{"formula": "Ba3BiN", "sg": "R3m, #160", "case": "element: Ba", "xc": "PBEsol, harmonic", "lowest zone-centre optic phonon frequency in PBEsol (negative values denote imaginary modes) [cm⁻¹]": 35, "PBEsol maximum zone-center phonon frequency without the nonanalytic term [cm⁻¹]": 224, "lowest cell-doubling zone-boundary phonon frequency from PBEsol (imaginary frequencies given as negative) [cm⁻¹]": 18, "GGA-PBEsol frequency of the leading phonon instability (negative, 0 if absent) [cm⁻¹]": 0, "maximum phonon frequency (PBEsol) [cm⁻¹]": 381, "average phonon frequency (PBEsol) [cm⁻¹]": 111}
{"formula": "RbBaAs", "sg": "F-43m, #216", "case": "element: Ba", "xc": "PBEsol, harmonic", "lowest zone-centre optic phonon frequency in PBEsol (negative values denote imaginary modes) [cm⁻¹]": 83, "PBEsol maximum zone-center phonon frequency without the nonanalytic term [cm⁻¹]": 115, "lowest cell-doubling zone-boundary phonon frequency from PBEsol (imaginary frequencies given as negative) [cm⁻¹]": 46, "GGA-PBEsol frequency of the leading phonon instability (negative, 0 if absent) [cm⁻¹]": 0, "maximum phonon frequency (PBEsol) [cm⁻¹]": 144, "average phonon frequency (PBEsol) [cm⁻¹]": 83}
{"formula": "anti-K2NiF4-type K4OBr2", "case": "element: K", "xc": "PBEsol, harmonic", "lowest zone-centre optic phonon frequency in PBEsol (negative values denote imaginary modes) [cm⁻¹]": 45, "PBEsol maximum zone-center phonon frequency without the nonanalytic term [cm⁻¹]": 282, "lowest cell-doubling zone-boundary phonon frequency from PBEsol (imaginary frequencies given as negative) [cm⁻¹]": 10, "GGA-PBEsol frequency of the leading phonon instability (negative, 0 if absent) [cm⁻¹]": 0, "maximum phonon frequency (PBEsol) [cm⁻¹]": 333, "average phonon frequency (PBEsol) [cm⁻¹]": 115}